First-principles data

Compound & Symmetry & Theory & Result \\
\hline
SrTaIr & P4/nmm & r2SCAN & nearest neighbours (Ta–Ir) 2.57 Å; nearest neighbours (Sr–Ta) 3.49 Å \\
C₈H₁₂CuN₂O₈S₂ & P2₁/c & r²SCAN+rVV10 & nearest neighbours (H–O) 0.98 Å; nearest neighbours (H–C) 1.08 Å; nearest neighbours (C–O) 1.25 Å; nearest neighbours (N–C) 1.31 Å; nearest neighbours (C–C) 1.36 Å; nearest neighbours (C–S) 1.70 Å \\
Cs₆H₅Br & C2/m & r²SCAN+rVV10 & nearest neighbours (Cs–H) 3.01 Å; nearest neighbours (Cs–Br) 3.48 Å \\
ordered SnTe₀.₂₅Se₀.₇₅ & Pm & r²SCAN+rVV10 & nearest neighbours (Sn–Se) 2.85 Å; nearest neighbours (Sn–Te) 3.05 Å \\
magnesium nickel oxide (MgNi₂O₄) & I4₁/a & r²SCAN+U & nearest neighbours (Ni–O) 1.88 Å; nearest neighbours (Mg–O) 1.96 Å \\
Bi₂TeSeBr₂ & P3m1 & r²SCAN+rVV10 & nearest neighbours (Bi–Se) 2.85 Å; nearest neighbours (Bi–Te) 3.01 Å; nearest neighbours (Bi–Br) 3.08 Å \\
Nb₂MnNi₉ intermetallic & P4/mmm & r2SCAN & nearest neighbours (Nb–Ni) 2.50 Å; nearest neighbours (Mn–Ni) 2.54 Å; nearest neighbours (Ni–Ni) 2.54 Å \\
SrIrGa₃Al intermetallic & Pmma & r2SCAN & nearest neighbours (Ir–Al) 2.36 Å; nearest neighbours (Ir–Ga) 2.63 Å; nearest neighbours (Sr–Ir) 3.12 Å \\
RbKFe2Cl8 & C2/m & r²SCAN+U+rVV10 & nearest neighbours (Fe–Cl) 2.20 Å; nearest neighbours (K–Cl) 3.16 Å; nearest neighbours (Rb–Cl) 3.29 Å \\
Mg6Sb2PN & Fm-3m & r2SCAN & nearest neighbours (Mg–N) 2.12 Å; nearest neighbours (Mg–P) 2.47 Å; nearest neighbours (Mg–Sb) 3.25 Å \\
Hg2GaCl & P21/m & r²SCAN+rVV10 & nearest neighbours (Ga–Cl) 2.59 Å; nearest neighbours (Hg–Hg) 2.99 Å \\
Rb2CuGeCl5 & Cmc21 & r²SCAN+rVV10 & nearest neighbours (Cu–Cl) 2.23 Å; nearest neighbours (Ge–Cl) 2.38 Å; nearest neighbours (Rb–Cl) 3.16 Å \\
CsBeAsO₄ & Pna2₁ & r2SCAN & nearest neighbours (Be–O) 1.63 Å; nearest neighbours (As–O) 1.67 Å; nearest neighbours (Cs–O) 3.03 Å \\
rubidium manganese ruthenium oxide (RbMnRu₂O₈) & P1̄ & r2SCAN & nearest neighbours (Ru–O) 1.72 Å; nearest neighbours (Mn–O) 1.88 Å; nearest neighbours (Rb–O) 2.92 Å \\
LiPd₆Be₅ intermetallic & Immm & r2SCAN & nearest neighbours (Pd–Be) 2.43 Å; nearest neighbours (Li–Pd) 2.47 Å \\
BaCa₂LaNi intermetallic & P4/mmm & r2SCAN & nearest neighbours (La–Ni) 2.67 Å; nearest neighbours (Ca–Ni) 2.95 Å; nearest neighbours (Ba–Ca) 3.98 Å \\
Hf₂CuAg intermetallic & P4mm & r2SCAN & nearest neighbours (Cu–Ag) 2.74 Å; nearest neighbours (Hf–Cu) 2.78 Å; nearest neighbours (Hf–Ag) 2.87 Å \\
Ti6Zn7 & R-3m & r2SCAN & nearest neighbours (Ti–Ti) 2.44 Å; nearest neighbours (Zn–Zn) 2.47 Å; nearest neighbours (Ti–Zn) 2.79 Å \\
UPdSn intermetallic & P6₃/mmc & r2SCAN & nearest neighbours (Pd–Sn) 2.86 Å; nearest neighbours (U–U) 2.96 Å \\
ordered Mg₀.₇₅Zn₀.₂₅O & Pmmm & r2SCAN & nearest neighbours (Mg–O) 2.09 Å; nearest neighbours (Zn–O) 2.11 Å \\
sodium barium gadolinium fluoride (Na₂BaGdF₈) & I4̄m2 & r2SCAN & nearest neighbours (Gd–F) 2.30 Å; nearest neighbours (Na–F) 2.48 Å; nearest neighbours (Ba–F) 2.59 Å \\
LiFeF5 & C2/c & r²SCAN+U & nearest neighbours (Fe–F) 1.76 Å; nearest neighbours (Li–F) 1.97 Å \\
barium yttrium telluride (Ba₃Y₄Te₈) & C2/m & r²SCAN+rVV10 & nearest neighbours (Y–Te) 3.06 Å; nearest neighbours (Ba–Te) 3.25 Å \\
Li3OsCl8 & C222 & r2SCAN & nearest neighbours (Os–Cl) 2.29 Å; nearest neighbours (Li–Cl) 2.30 Å \\
magnesium nickel silicide (Mg₅Ni₆Si) & Immm & r2SCAN & nearest neighbours (Ni–Si) 2.34 Å; nearest neighbours (Mg–Ni) 2.51 Å \\
lead indium bromide (PbInBr₃) & P2₁/m & r²SCAN+rVV10 & nearest neighbours (Pb–Br) 2.92 Å; nearest neighbours (In–Br) 3.14 Å \\
Y5GeSe5 & C2/m & r²SCAN+rVV10 & nearest neighbours (Y–Se) 2.81 Å; nearest neighbours (Y–Ge) 2.82 Å \\
Zn₄Ga intermetallic & R3̄m & r2SCAN & nearest neighbours (Zn–Zn) 2.65 Å; nearest neighbours (Zn–Ga) 2.72 Å \\
cesium calcium chloride (Cs₆CaCl₈) & R3̄ & r²SCAN+rVV10 & nearest neighbours (Ca–Cl) 2.75 Å; nearest neighbours (Cs–Cl) 3.42 Å \\
Tl2PbCeSe4 & P2/m & r²SCAN+rVV10 & nearest neighbours (Ce–Se) 2.83 Å; nearest neighbours (Pb–Se) 3.04 Å; nearest neighbours (Tl–Se) 3.20 Å \\
Ba₃RhZn₂ intermetallic & Pnma & r2SCAN & nearest neighbours (Rh–Zn) 2.58 Å; nearest neighbours (Ba–Rh) 3.21 Å; nearest neighbours (Ba–Zn) 3.23 Å \\
MnPd5Sn3 & P63/mcm & r2SCAN & nearest neighbours (Pd–Sn) 2.63 Å; nearest neighbours (Mn–Pd) 2.78 Å; nearest neighbours (Pd–Pd) 2.85 Å \\